r²SCAN gives Ba5Mg4Au4 in I4/m a g(EF) of 0.74 per eV per atom. PBEsol+DMFT at 600 K, paramagnetic predicts that Mg4Ti3VN8 in R-3m, no. 166 has an effective mass enhancement from dynamical mean-field theory of 1.50, a Sommerfeld coefficient γ per formula unit from DMFT of 17.2 mJ/(mol K²), a largest unscreened (instantaneous) local moment along one axis within DMFT of 1.66 μ_B, a largest long-lived local moment along one axis in paramagnetic DMFT of 0.57 μ_B and a charge gap of the paramagnetic DMFT solution of 0.0 eV. r²SCAN+rVV10 predicts that Na2BeGeTe4 in I-4 has an energy above hull (E_hull) of 45 meV atom⁻¹, a cohesive energy of 3.08 eV/atom, a density of 4.36 g cm⁻³ and a ΔEf with SOC of -0.548 eV/atom. r²SCAN predicts that PbBiO2Cl in Cmcm (at 300 K) has a frequency below which phonons contribute 50% of κL in 100 nm grains of 52 cm-1 and a frequency below which phonons contribute 90% of κL in 100 nm grains of 319 cm-1. r²SCAN predicts that Sr3Pt3Sn in Cmcm, no. 63 has a principal component of the electric field gradient at the tin site of 2.94 ×10²¹ V/m². r²SCAN+rVV10 gives CsNiPaSe3 in P21/m, no. 11 a DOS at the Fermi level (SOC included) of 0.45 per eV per atom. PET-MAD-S 1.6 (machine-learned potential) gives Si2CN4 in Aea2 (+1.2% uniaxial strain along [100]) a min. optical phonon freq. at Γ (imag. as negative) of 101.1 cm-1. r²SCAN predicts that recoil-free γ-ray resonance absorption by gadolinium-155 in K3GdGe3O8(OH)2 in Pnma, no. 62 has a gadolinium isomer shift δIS (rel. to source in SmPd3 matrix) of 0.51 mm/s, a gadolinium nuclear quadrupole coupling e²Qq of -4.51 mm/s, a principal component of the electric field gradient at the gadolinium site of -10.2 ×10²¹ V/m² and an EFG asymmetry (Gd) of 0.56.